DFT results

1. Cu2Ag2CaSrSi4 (space group C222): MACE-MPA-0 (machine-learned potential) volume of the unit cell 374.0 Å³, number of atoms in the cell 20
2. AlZn3Y4 (space group Pmmm): r2SCAN meta-GGA volume of the unit cell (Z = 1) 183.2 Å³
3. MnCo2Ge (space group Fm-3m): DFT (PBEsol) volume of the unit cell 180.8 Å³, number of formula units Z 4
4. Au4Nb3 (space group I4/mmm): MACE-MPA-0 (machine-learned potential) volume of the unit cell 250.9 Å³, number of atoms in the cell 14, volume per atom 17.92 Å³
5. ZrAg2Cl6 (space group R-3): PET-MAD-S 1.6+D3(BJ) (machine-learned potential) volume of the unit cell (hexagonal axes) 659.2 Å³, number of atoms in the cell 27
6. Al5Pt2Nb (space group I4/mmm): DFT (PBEsol) volume of the unit cell (Z = 2) 243.0 Å³
7. SnFe2Ba3O9 (space group P-3m1): r2SCAN+U volume of the unit cell 195.2 Å³, number of formula units Z 1
8. BeOsZr (space group P-62m): r2SCAN meta-GGA volume of the unit cell 130.3 Å³, number of atoms in the cell 9